A bromine substitutional on selenium (Br_Se) in BiAl2Se4 (space group P4/nnc) (optimal growth conditions for forming the defect) was studied in r2SCAN+rVV10 with HSE06 band edges, where its formation energy in the +1 charge state with the Fermi level at the valence band maximum equals -0.88 eV, its formation energy in the 0 charge state with the Fermi level at the valence band maximum equals 1.29 eV and its formation energy in the -1 charge state with the Fermi level at the valence band maximum equals 3.59 eV.
Within r2SCAN with HSE06 band edges, a sulfur vacancy defect (v_S) in lisiguangite (BiCuPtS3) (Wyck. 4a, frac. coords. 0.24 0.13 0.91, most defect-favoring growth limit) is found to have a formation energy in the 0 charge state with the Fermi level at the valence band maximum of 1.45 eV, a formation energy in the -1 charge state with the Fermi level at the valence band maximum of 2.58 eV and a formation energy in the -2 charge state with the Fermi level at the valence band maximum of 3.76 eV.